Simulation summary

gallium antimonate (GaSbO₄) [Cmmm], at 600 kelvin; r2SCAN; median mean free path (MFP) of heat-conducting phonons 23 nm; median vg of heat-carrying phonons 4.0 km/s; median heat-carrier lifetime 5.3 ps
Sr₂MnZrS₅ [Cmc2₁], at 600 kelvin; r2SCAN; median mean free path (MFP) of heat-conducting phonons 4.5 nm; median vg of heat-carrying phonons 2.0 km/s; median heat-carrier lifetime 2.5 ps
CoSnTeO₆ [P3̄1c], at 600 kelvin; r2SCAN+U; median mean free path (MFP) of heat-conducting phonons 18 nm; median vg of heat-carrying phonons 3.0 km/s; median heat-carrier lifetime 4.9 ps
MnRuO₄ [I4₁md], at 300 kelvin; r2SCAN+U; median mean free path (MFP) of heat-conducting phonons 68 nm; median vg of heat-carrying phonons 4.1 km/s; median heat-carrier lifetime 15 ps
CoSnF₆ [R3̄], at 300 kelvin; r2SCAN+U; median mean free path (MFP) of heat-conducting phonons 17 nm; median vg of heat-carrying phonons 2.8 km/s; median heat-carrier lifetime 6.2 ps
La(CN₂)Cl [P2₁/m], at 300 kelvin; r2SCAN; median mean free path (MFP) of heat-conducting phonons 17 nm; median vg of heat-carrying phonons 2.7 km/s; median heat-carrier lifetime 6.3 ps
ordered In₁.₅Al₀.₅O₃ [R3̄], at 300 kelvin; r2SCAN; median mean free path (MFP) of heat-conducting phonons 130 nm; median vg of heat-carrying phonons 3.3 km/s; median heat-carrier lifetime 33 ps
HgCd4Te5 [R3m], at 300 K; r2SCAN+rVV10; median mean free path (MFP) of heat-conducting phonons 22 nm; median vg of heat-carrying phonons 1.4 km/s; median heat-carrier lifetime 15 ps
Cu₂InGaO₄ [P3̄m1], at 300 kelvin; r2SCAN; median mean free path (MFP) of heat-conducting phonons 74 nm; median vg of heat-carrying phonons 2.9 km/s; median heat-carrier lifetime 21 ps
NaErO2 [R-3m], at 600 K; r2SCAN; median mean free path (MFP) of heat-conducting phonons 14 nm; median vg of heat-carrying phonons 3.1 km/s; median heat-carrier lifetime 3.9 ps
Na4SiO4 [P-1], at 600 K; r2SCAN; median mean free path (MFP) of heat-conducting phonons 4.6 nm; median vg of heat-carrying phonons 3.3 km/s; median heat-carrier lifetime 1.4 ps
Mg₃₀ZnFeO₃₂ [P4/mmm], at 300 kelvin; r2SCAN+U; median mean free path (MFP) of heat-conducting phonons 270 nm; median vg of heat-carrying phonons 5.9 km/s; median heat-carrier lifetime 47 ps